First-principles data

Task: estimate the DFT-PBEsol result for SrCaMn2O6 in Pmn21.
Answer: total spin moment 0.00 μB/formula unit

Task: estimate the DFT (r2SCAN) result for orthorhombic BiSc5Se4 in Immm.
Answer: total magnetic moment 0.00 μB/formula unit

Q: What does DFT (r2SCAN) give for Ti2Nb2Sb2N3 in P-3m1?
A: The net moment is 0.00 μB per formula unit.

Q: What does r2SCAN+rVV10 give for orthorhombic Ga(SH)S in Pna21?
A: The magnetic moment is 0.00 μB per formula unit.

Q: What does DFT (r2SCAN) give for Mn2Co3Ge in P-3m1?
A: The magnetic moment is 9.01 μB/formula unit.

Task: estimate the WC result for orthorhombic MgNi5 in Cmmm.
Answer: magnetic moment 2.03 μB per formula unit

Q: What does DFT (r2SCAN) give for KCaCl3 in R3c?
A: The magnetic moment is 0.00 μB/formula unit.

Task: estimate the r2SCAN+rVV10 result for monoclinic barium tellurite (BaTeO3) in P21/m.
Answer: net moment per formula unit 0.00 μB

Q: What does DFT (r2SCAN) give for cubic LiHf2Re in Fm-3m?
A: The total magnetic moment is 0.00 μB per formula unit.

Q: What does DFT (r2SCAN) give for orthorhombic CaYb2O4 in Pnma (remark: the magnetic order is undecided)?
A: The total magnetic moment is 2.00 μB/formula unit.

Q: What does DFT (r2SCAN) give for orthorhombic Hf9AlSi4 in Fmmm (remark: the magnetic order is undecided)?
A: The net magnetic moment per formula unit is 0.20 μB.

Q: What does DFT (r2SCAN) give for monoclinic ZnTi5N6 in C2/m?
A: The magnetic moment per formula unit is 0.00 μB.

Task: estimate the vdW-DF-cx+U result for monoclinic Gd2Zn2Cu in C2/m (remark: another spin order may be lower).
Answer: total magnetic moment 15.09 μB/formula unit

Q: What does DFT-PBEsol give for monoclinic ZrTiMn2Co2 in Pc (remark: another spin order may be lower)?
A: The total magnetic moment is 1.36 μB per formula unit.

Q: What does r2SCAN+rVV10 give for rhombohedral Ag3Au3Ta2Te8 in R3m?
A: The net moment is 0.00 μB per formula unit.

Task: estimate the DFT (r2SCAN) result for Fe7Al12 in P-1.
Answer: total magnetic moment per formula unit 0.00 μB

Task: estimate the N12 result for rhombohedral RhCo5Ni in R3m (remark: another spin order may be lower).
Answer: magnetic moment per formula unit 9.02 μB

Q: What does r2SCAN+rVV10 give for tetragonal Fe2HfSe4 in P4122?
A: The total magnetic moment is 0.00 μB/formula unit.

Q: What does r2SCAN+U give for MnTi5(PO4)6 in P1?
A: The total spin moment is 0.00 μB/formula unit.

Q: What does HSEsol give for trigonal Pd4CuIn in P3m1 (remark: doubtful; another spin order may be lower)?
A: The net moment is 0.86 μB per formula unit.

Task: estimate the hybrid DFT (HSE06) result for tetragonal Ba4Hf3PoO12 in I4/m.
Answer: net magnetic moment 0.00 μB/formula unit

Task: estimate the DFT (r2SCAN) result for Zr2Co2Zn3 in C2/m.
Answer: total magnetic moment per formula unit 0.00 μB

Q: What does r2SCANh give for HgWO4 in C2/c?
A: The magnetic moment is 0.00 μB/formula unit.

Q: What does SOGGA11 give for monoclinic CoPdFe6Pt2Ni6 in Cm (remark: another spin order may be lower)?
A: The net magnetic moment per formula unit is 22.17 μB.

Task: estimate the DFT (r2SCAN) result for Ca4CdTl3 in I4/mmm.
Answer: total magnetic moment 0.00 μB per formula unit

Task: estimate the DFT (r2SCAN) result for orthorhombic TiTaNb in Fmm2.
Answer: total magnetic moment per formula unit 0.00 μB

Q: What does r2SCAN+rVV10 give for tetragonal MgZnSe2 in P-4m2?
A: The magnetic moment is 0.00 μB/formula unit.

Q: What does DFT (r2SCAN) give for orthorhombic Mo2CuAl2B2 in Cmmm?
A: The magnetic moment is 0.00 μB/formula unit.

Q: What does r2SCAN+rVV10 give for tetragonal Gd2Cu5Ga12 in I4/mmm (remark: the magnetic order is undecided)?
A: The net moment is 14.18 μB/formula unit.

Q: What does DFT-PBE give for tetragonal TlNi2S2 in I4/mmm?
A: The magnetic moment per formula unit is 0.00 μB.

Q: What does DFT (r2SCAN) give for Ti3VO8 in P2/m (remark: another spin order may be lower)?
A: The net magnetic moment is 1.00 μB per formula unit.

Q: What does DFT-PBEsol give for hexagonal Au2Al6Si in P-62m?
A: The net moment is 0.00 μB/formula unit.